DFT results

formula; space group; functional; remark; net moment [μB per formula unit]
Pd₁₅P₂; R-3; r2SCAN meta-GGA; -; 0.00
Ba₃Pt₇Au₈; P-62m; r2SCAN meta-GGA; -; 0.00
Ba3SrNi2P2O12; P-4m2; AM05; another spin order may be lower; 5.99
Mn3Co6Ga2Sn; P-3m1; DFT (PBE); "doubtful; another spin order may be lower"; 6.38
VMoSe₃S; P3m1; r2SCAN+rVV10; another spin order may be lower; 0.98
CrNi₂Rh; P4/mmm; AM05; -; 1.43
KMnP; P6₃/mmc; r2SCAN meta-GGA; -; 0.00
BaNiC2; P4/nmm; r2SCAN+rVV10; -; 0.00
PdCuGe; P-62m; r2SCAN meta-GGA; -; 0.00
MnN2O2; P-3m1; DFT-LDA; another spin order may be lower; 3.0
Sc₅NCl₈; C2/m; r2SCAN meta-GGA; -; 0.22
Rb₂Si₃O₇; R-3m; r2SCAN meta-GGA; -; 0.00
NaSnBi; P63mc; r2SCAN+rVV10; -; 0.00
ErTaC₂; R-3m; DFT (PBEsol); other calculations of this phase find no net moment; 2.78
SnAs₂O₅; C2/c; r2SCAN+rVV10; -; 0.00
MgNb₂O₄; Pnnm; HSE06 hybrid DFT; -; 0.00
cubic Laves phase ScNi₂; -; HSE06 hybrid DFT; -; 0.08
Sr₂HfVO₆; P-1; r2SCAN meta-GGA; -; 0.00
Ir₇VN₁₆; P1; r2SCANh; the magnetic order is undecided; 0.00
ZnHfN₂; P3m1; HSEsol; -; 0.00
beta-Li₃VO₄; -; HSE06 hybrid DFT; -; 0.00
LaRh₂Si₂; I4/mmm; DFT (PBE); -; 0.00
Bi₂MgMnO₆; P2₁/c; r2SCAN+U; -; 0.00
V₂CCl₂; P-3m1; r2SCAN+rVV10; -; 0.00
KCu₃Te₂; C2/m; r2SCAN meta-GGA; -; 0.00
PtSnO4; I41md; HSE06 hybrid DFT; -; 0.00
BaCa₂Au₄; Immm; r2SCAN meta-GGA; -; 0.00
FeCo₃Ni₃; P6₃/m; HSE06 hybrid DFT; -; 10.44
Lu₂CoTiO₆; Fm-3m; DFT (PBEsol); another spin order may be lower; 0.87
SrVF₆; Fm-3m; MS-B86bl; -; 1.00
GeH4; P42/mcm; r2SCAN+rVV10; -; 0.00
RbNaAgF₆; C2; r2SCAN meta-GGA; -; 1.00